| compound | functional | remark | k_min(300 K) in the Cahill-Pohl model [W/mK] | Cahill–Pohl κ_min in the high-temperature limit [W/mK] | longitudinal speed of sound [km s⁻¹] | transverse sound velocity [km s⁻¹] |
|---|---|---|---|---|---|---|
| Se0.62Ge0.28S0.1 glass | r2SCAN+rVV10 | a learned potential made the glass; its conductivities tend to be high | 0.25 | 0.25 | 2.11 | 1.15 |
| Si0.74Li0.2Ca0.06Ox glass | r2SCAN+rVV10 | a learned potential made the glass | 1.0 | 1.2 | 5.56 | 3.32 |